## beta-TaNO in P2₁/c
SevenNet-0 (machine-learned potential) results
volume of the unit cell (12 atoms): 131.0 Å³
volume per atom: 10.92 Å³

## cobalt platinum nitride Co₁₂Pt₄N₃ in I4/mmm
r2SCAN meta-GGA results
volume of the unit cell: 420.7 Å³
number of atoms in the cell: 38

## yttrium tungsten nitride YWN₃ in P2₁/m
DFT (PBEsol) results
volume of the unit cell (10 atoms): 154.0 Å³

## intermetallic RhIrAl₂ in P4/mmm
r2SCAN meta-GGA results
volume of the unit cell (Z = 1): 53.20 Å³
volume per atom: 13.30 Å³

## Ga₃Te₂Se in C2/m
r2SCAN+D3(BJ) results
volume of the unit cell: 692.7 Å³
number of atoms in the cell: 24
volume per atom: 28.86 Å³

## LiTlBaBr4 in P21/m
r2SCAN+rVV10 results
volume of the unit cell (Z = 2): 447.2 Å³
volume per atom: 31.94 Å³

## CaTi₄P₆O₂₄ in R-3
DFT (PBEsol) results
volume of the unit cell (hexagonal axes): 1361 Å³
number of formula units Z: 3
volume per atom: 12.96 Å³

## intermetallic Hf₂CrIn in P4/mmm
OFR2 results
volume of the unit cell (4 atoms): 74.09 Å³